Ge3 La2 Pt1 Zn4 [P-4m2] / r2SCAN meta-GGA / minimum Zn–Ge interatomic distance: 2.47 angstrom / minimum Pt–Zn interatomic distance: 2.54 angstrom / minimum La–Zn interatomic distance: 3.27 angstrom
S2 Se3 Si1 Y6 [C2/m] / r2SCAN meta-GGA / minimum Y–Si interatomic distance: 2.76 angstrom / minimum Y–S interatomic distance: 2.79 angstrom / minimum Y–Se interatomic distance: 2.92 angstrom
TmMn2 [P63/mmc] / r2SCAN meta-GGA / closest Mn–Mn contact distance: 2.71 angstrom / minimum Tm–Mn interatomic distance: 3.20 angstrom
N3 Ra1 Re1 [C2/c] / r2SCAN meta-GGA / minimum Re–N interatomic distance: 1.73 angstrom / minimum Ra–N interatomic distance: 2.78 angstrom
Co1 Pt6 Zn5 [Immm] / r2SCAN meta-GGA / minimum Pt–Zn interatomic distance: 2.63 angstrom / minimum Co–Pt interatomic distance: 2.66 angstrom
Br6 Cs1 Pu1 [R-3m] / r2SCAN+U / minimum Pu–Br interatomic distance: 2.69 angstrom / minimum Cs–Br interatomic distance: 3.87 angstrom
Li3 Np1 Pu2 S6 [C2/m] / r2SCAN meta-GGA / minimum Li–S interatomic distance: 2.75 angstrom / minimum Np–S interatomic distance: 2.79 angstrom / minimum Pu–S interatomic distance: 2.79 angstrom
La2CSe [R-3m] / r2SCAN meta-GGA / minimum La–C interatomic distance: 2.75 angstrom / minimum La–Se interatomic distance: 3.11 angstrom
Ge2 Pd2 Y1 [P4/nmm] / r2SCAN meta-GGA / minimum Pd–Ge interatomic distance: 2.42 angstrom / minimum Y–Ge interatomic distance: 3.21 angstrom
Co1 Zr3 [Cmcm] / r2SCAN meta-GGA / minimum Zr–Co interatomic distance: 2.60 angstrom
Ca1 Co1 Y1 [C2/m] / r2SCAN meta-GGA / closest Co–Co contact distance: 2.27 angstrom / minimum Y–Co interatomic distance: 2.88 angstrom / minimum Ca–Co interatomic distance: 2.91 angstrom
In1 La3 S6 [P2_12_12] / r2SCAN meta-GGA / minimum In–S interatomic distance: 2.45 angstrom / minimum La–S interatomic distance: 2.88 angstrom
Ba2SrF6 [Immm] / r2SCAN meta-GGA / minimum Sr–F interatomic distance: 2.52 angstrom / minimum Ba–F interatomic distance: 2.66 angstrom
ilmenite-type manganese metagermanate / r2SCAN+U / minimum Ge–O interatomic distance: 1.88 angstrom / minimum Mn–O interatomic distance: 2.09 angstrom
Au8 Ca2 Ga1 Zn3 [C222] / r2SCAN meta-GGA / minimum Zn–Ga interatomic distance: 2.66 angstrom / closest Zn–Zn contact distance: 2.66 angstrom / closest Au–Au contact distance: 2.77 angstrom / minimum Ca–Au interatomic distance: 2.94 angstrom
Sr3CrAs3 [Cmce] / r2SCAN+rVV10 / minimum Cr–As interatomic distance: 2.45 angstrom / minimum Sr–As interatomic distance: 3.06 angstrom
Ba1 Ga2 Pd2 [C2/c] / r2SCAN meta-GGA / minimum Pd–Ga interatomic distance: 2.49 angstrom / minimum Ba–Pd interatomic distance: 3.28 angstrom
Ba3 O7 Ru1 Sn1 [I4mm] / r2SCAN meta-GGA / minimum Ru–O interatomic distance: 2.00 angstrom / minimum Sn–O interatomic distance: 2.04 angstrom / minimum Ba–O interatomic distance: 2.68 angstrom
CaAgSeF [P4/nmm] / r2SCAN meta-GGA / minimum Ca–F interatomic distance: 2.36 angstrom / minimum Ag–Se interatomic distance: 2.78 angstrom
AlTiNbO6 [P42nm] / r2SCAN meta-GGA / minimum Al–O interatomic distance: 1.90 angstrom / minimum Ti–O interatomic distance: 1.94 angstrom / minimum Nb–O interatomic distance: 1.97 angstrom
Co1 Mg4 Y1 [Pmma] / r2SCAN meta-GGA / minimum Mg–Co interatomic distance: 2.68 angstrom / minimum Y–Co interatomic distance: 2.78 angstrom
Br2 Cs1 Re3 Se4 [P2_1/c] / r2SCAN+rVV10 / minimum Re–Se interatomic distance: 2.51 angstrom / minimum Re–Br interatomic distance: 2.56 angstrom / minimum Cs–Se interatomic distance: 3.62 angstrom
Hg1 I6 Np1 Sr1 [P312] / r2SCAN+rVV10 / minimum Np–I interatomic distance: 3.02 angstrom / minimum Sr–I interatomic distance: 3.27 angstrom / minimum Hg–I interatomic distance: 3.48 angstrom
Ba1 Bi1 O6 Pu1 [P-31c] / r2SCAN meta-GGA / minimum Pu–O interatomic distance: 2.01 angstrom / minimum Bi–O interatomic distance: 2.34 angstrom / minimum Ba–O interatomic distance: 2.72 angstrom
C12H14Cr2N2O7 [P2_1] / r2SCAN+rVV10 / minimum H–C interatomic distance: 1.08 angstrom / minimum N–C interatomic distance: 1.35 angstrom / minimum Cr–O interatomic distance: 1.60 angstrom
Er2 Mo1 O6 [C2/c] / r2SCAN meta-GGA / minimum Mo–O interatomic distance: 1.78 angstrom / minimum Er–O interatomic distance: 2.15 angstrom
Ba1 Cs2 O12 Pu3 [P-1] / r2SCAN meta-GGA / minimum Pu–O interatomic distance: 1.79 angstrom / minimum Ba–O interatomic distance: 2.78 angstrom / minimum Cs–O interatomic distance: 2.99 angstrom
Cu3 La4 Si1 [Pmm2] / r2SCAN meta-GGA / minimum Cu–Si interatomic distance: 2.51 angstrom / closest Cu–Cu contact distance: 2.52 angstrom / minimum La–Cu interatomic distance: 3.07 angstrom / minimum La–Si interatomic distance: 3.14 angstrom
Ca6Mg5Zn [Cmmm] / r2SCAN meta-GGA / minimum Ca–Zn interatomic distance: 3.27 angstrom / minimum Ca–Mg interatomic distance: 3.33 angstrom
Cu2 Hf1 Se2 Te1 [C2/m] / r2SCAN meta-GGA / minimum Cu–Se interatomic distance: 2.43 angstrom / minimum Hf–Se interatomic distance: 2.54 angstrom / minimum Cu–Te interatomic distance: 2.57 angstrom
Ag1 K2 Se4 V1 [Fddd] / r2SCAN+rVV10 / minimum V–Se interatomic distance: 2.30 angstrom / minimum Ag–Se interatomic distance: 2.60 angstrom / minimum K–Se interatomic distance: 3.34 angstrom
Al1 B1 Li2 O4 [P2_1/c] / r2SCAN meta-GGA / minimum B–O interatomic distance: 1.34 angstrom / minimum Al–O interatomic distance: 1.73 angstrom / minimum Li–O interatomic distance: 1.91 angstrom